Calculated properties

Formula; Space group; Method; Result
tetragonal KIrPtSi2; #119; r2SCAN; "unit cell volume 205.3 Å³; number of formula units Z 2"
orthorhombic Pd2C; #59; r2SCAN; "cell volume 936.7 Å³; number of formula units Z 24"
ScHgGaAl; Pmmm; AM05; "cell volume 72.04 Å³; number of formula units Z 1"
orthorhombic K5CuO2I2; #55; r2SCAN; unit-cell volume (20 atoms) 543.4 Å³
orthorhombic ordered W0.25Mo0.75N; #43; PBE; "unit cell volume (64 atoms) 646.1 Å³; volume per atom 10.10 Å³"
cubic Sc15VRu8Pt8; #216; r2SCAN; volume of the conventional unit cell (128 atoms) 2130 Å³
RuPtAgTa; F-43m; PET-OMAD-S (machine-learned potential); "unit cell volume 247.8 Å³; number of formula units Z 4"
orthorhombic Cu2SnTe3; #44; HSE06; "conventional cell volume (12 atoms) 348.1 Å³; volume per atom 29.01 Å³"
triclinic PaCl4F; #2; r²SCAN+rVV10; volume of the unit cell (Z = 2) 324.1 Å³
tetragonal Mo4Cr3; #139; r2SCAN; "unit cell volume 194.6 Å³; number of formula units Z 2"
tetragonal Fe3Co2Pt7; #115; EAM (force field); "conventional cell volume 158.7 Å³; number of atoms in the cell 12; volume per atom 13.23 Å³"
Ca2Au2AsBi; P3m1; OFR2; "volume of the conventional unit cell 140.5 Å³; number of atoms in the cell 6"